With r²SCAN+rVV10, we obtain for Au1 Ba1 La1 S1 Se2 in Cmcm, orthorhombic an abs(CQ) for S of 13.0 MHz and a highest-frequency S NQR line of 7.46 MHz.
Calculations on Ca3 La1 Se4 in Cmmm, orthorhombic (uniaxial strain ε = -1.5% along [010]) with DFT (PBEsol) yield a mean atomic volume of 25.5 Å³/atom.